{"compound": "orthorhombic Ni5AlP2", "space_group": "Immm", "method": "DFT-r2SCAN", "energy above hull [meV/atom]": 82, "cohesive energy [eV/atom]": 4.68, "states at Fermi level [per eV per atom]": 0.57, "unenhanced Sommerfeld coefficient [mJ/(mol K²)]": 10.72, "density [g/cm³]": 6.77}
{"compound": "trigonal Co3Pt2", "space_group": "P-3m1", "method": "PBEsol+DMFT", "electronic heat capacity coefficient γ [mJ/(mol K²)]": 85.30}
{"compound": "tetragonal Gd5In3O", "space_group": "I4/mcm", "method": "DFT-r2SCAN", "vibrational entropy (50 K) [J/(mol K)]": 70.2, "vibrational entropy (100 K) [J/(mol K)]": 172.8, "vibrational entropy (200 K) [J/(mol K)]": 306.9, "vibrational entropy (298 K) [J/(mol K)]": 390.6, "vibrational entropy (600 K) [J/(mol K)]": 544.5, "vibrational entropy (1000 K) [J/(mol K)]": 657.9}
{"compound": "monoclinic Sr3CoIrO6", "space_group": "C2/c", "method": "r2SCAN+U", "vibrational entropy (50 K) [J/(mol K)]": 19, "vibrational entropy (100 K) [J/(mol K)]": 73, "vibrational entropy (200 K) [J/(mol K)]": 179, "vibrational entropy (298 K) [J/(mol K)]": 264, "vibrational entropy (600 K) [J/(mol K)]": 437, "vibrational entropy (1000 K) [J/(mol K)]": 573}